| compound | symmetry | case | method | remark | result |
|---|---|---|---|---|---|
| monoclinic AsSeS | P21 | - | r2SCAN+rVV10 and r2SCAN | - | elastic constant (C46) -0.8 GPa |
| rhombohedral Mo2AlC | R3m | - | DFT (r2SCAN) | - | states at the Fermi level per eV per atom of its element (Mo 4d) 0.78; states at the Fermi level per eV per atom of its element (Al 3p) 0.11; states at the Fermi level per eV per atom of its element (C 2p) 0.060 |
| hexagonal Pd2Sn | P63/mmc | - | DFT (r2SCAN) | - | interband ε2 (3 eV) 9.3; interband ε2 (5 eV) 8.2 |
| monoclinic Nd3Si2S8Br | C2/c | - | r2SCAN shifted to the HSE06 gap | - | refractive index at long wavelengths 2.38; electronic permittivity 5.65; refractive index at 589 nm 2.49; birefringence at long wavelengths 0.028; birefringence at 589 nm 0.035; Abbe number 17 |
| monoclinic Ba6Se4S | C2/m | -1% biaxial strain parallel to (100) | DFT (r2SCAN) | - | longest distance from S to its first shell of neighbours 3.240 Å; strain normal to the (100) plane 0.831 % |
| LiScTe2 | P-3m1 | - | rSCAN | - | volume 26.0 Å³/atom |
| hexagonal ScAlCO | P63mc | - | DFT (r2SCAN) | - | highest mode slope 5.1 cm-1/GPa; highest mode Gruneisen parameter 1.14; least Gruneisen parameter of modes from 50 cm-1 0.4; bulk modulus 185 GPa |
| monoclinic Pb2MnSbO8 | C2/m | - | hybrid DFT (HSE06) | - | theoretical band gap 0.69 eV |
| rhombohedral Mg4IrZn2 | R-3m | - | DFT (r2SCAN) | - | states at Fermi level with spin-orbit coupling 0.24 per eV per atom; cohesive energy with spin-orbit coupling 2.52 eV/atom |
| orthorhombic Ca6Au5Ga | Immm | - | DFT (r2SCAN) | - | unscreened plasma energy of free electrons 5.42 eV; least unscreened plasma energy over polarisations 4.68 eV; lowest plasmon 10.88 eV; plasmonic quality −ε1/ε2 at 633 nm 2.3; sunlight absorbed by an opaque piece 27 %; daylight through a 10 nm film 66 % |
| monoclinic Mn2O(BO3) | P21/c | - | r2SCAN+U | - | electrons per atom (filled shells, Mn 3d) 5.0; band centre from the valence band top (filled shells, Mn 3d) -3.19 eV; electrons per atom (filled shells, B 2p) 1.0; band centre from the valence band top (filled shells, B 2p) -6.03 eV; electrons per atom (filled shells, O 2p) 5.1; band centre from the valence band top (filled shells, O 2p) -4.35 eV |
| In2Se5 | Cc | - | MACE-MPA-0+D3(BJ) (machine-learned potential) | - | shear modulus (Hill average) 9.33 GPa; Young's modulus (Hill average) 24.47 GPa; Poisson's ratio (Hill average) 0.311; longitudinal speed of sound in a polycrystal 2.529 km/s; transverse speed of sound in a polycrystal 1.325 km/s; elastic Debye temperature 145.5 K |
| CuAl2 (110) [I4/mcm]/CaSnO3 (0001) [R-3] stack | - | - | r2SCAN+rVV10 | - | shortest distance across 1.81 Å; interface dipole 3.76 eV |
| hexagonal Sc3IrIn3Ge2 | P-62m | - | DFT (r2SCAN) | - | permittivity at 633 nm (ε1) 11; permittivity at 633 nm (ε2) 21 |
| orthorhombic Sr3PuN4 | Fmm2 | - | r2SCAN shifted to the HSE06 gap | - | refractive index at long wavelengths 2.62; electronic permittivity 6.85; refractive index at 589 nm 2.82; birefringence at long wavelengths 0.131; birefringence at 589 nm 0.329; onset of direct absorption at 1 per μm 1.57 eV |
| tetragonal In2Te2S | I41md | - | r2SCAN+rVV10 | - | mean Bader charge (In) 0.97 e; mean Bader charge (Te) -0.53 e; mean Bader charge (S) -0.88 e |
| trigonal ordered Mg0.2Zn0.8Te | P3m1 | absolute temperature 300 K | r2SCAN+rVV10 | - | frequency below which heat is carried in 100 nm grains (50%) 52 cm-1; frequency below which heat is carried in 100 nm grains (90%) 91 cm-1 |
| hexagonal Mg2Cu3Ga | P63/mmc | Hg_Ga, 1-in-6 replacement | DFT (LDA) | - | density of states within about 0.4 eV of the Fermi level 0.288 states/eV per atom |
| orthorhombic ordered Cd0.25Zn0.75O | Pmn21 | F_O, lattice site 2a (0 0.8 0.13), growth environment most favourable for its incorporation | r2SCAN with HSE06 band edges | further charges may be stable | formation energy with Fermi level at valence band top (charge +1) -1.57 eV |
| tetragonal Sr2LaPd2 | P4/mbm | - | DFT (r2SCAN) | - | states at the Fermi level per eV per atom of its element (Sr 4d) 0.53; states at the Fermi level per eV per atom of its element (La 5d) 1.33; states at the Fermi level per eV per atom of its element (La 4f) 0.062; states at the Fermi level per eV per atom of its element (Pd 4d) 0.17 |
| orthorhombic ZrNbW14 | Cmmm | - | DFT (r2SCAN) | - | resistivity times mean free path along worst axis 12.1 ×10⁻¹⁶ Ω m² |
| tetragonal MgSnN2 (magnesium tin nitride) | I-42d | electron transport | r2SCAN+SOC | - | Seebeck coefficient at 600 K (doping 1e+18 per cm³) -360 μV/K; Seebeck coefficient at 600 K (doping 1e+19 per cm³) -176 μV/K; Seebeck coefficient at 600 K (doping 1e+20 per cm³) -57 μV/K |
| La5RuIr2 | Cm | - | DFT (r2SCAN) | - | resistivity times mean free path along worst axis 44.0 ×10⁻¹⁶ Ω m² |
| tetragonal TiVSi | I4/mmm | - | DFT (r2SCAN) | - | theoretical band gap 0.00 eV |